1. Nb$_2$Zr$_2$CN (space group P4mm): PBEsol ρλ perpendicular to the c-axis 9.139 10⁻¹⁶ Ω m², c-axis resistivity scaling figure of merit (ρ$_{0λ}$) 25.52 10⁻¹⁶ Ω m², Poisson's ratio from the Hill-averaged bulk and shear moduli 0.310, aggregate compressional wave velocity V$_P$ 6.460 km/s, v$_t$ (polycrystal) 3.389 km/s, Θ$_D$ (elastic) 460.1 K
2. Pt$_3$Te$_2$ (space group I4/mmm), 2D sheet, 1L: PBE+D3(BJ) cleaving energy 0.75 J/m2
3. Ga2S3 (space group Cmc21): r2SCAN mass density 3.77 g/cm³, cohesive energy (E$_{coh}$) 3.65 eV atom⁻¹ [expt.: Ga2S3 (Cc): cohesive energy 3.92 eV per atom (heats of formation); Ga2S3 (β): density 3.63 g/cm³ (300 K)]
4. MgIn2GeN4 (space group I-4): PET-OMAD-S (machine-learned potential) formation enthalpy -0.34 eV atom⁻¹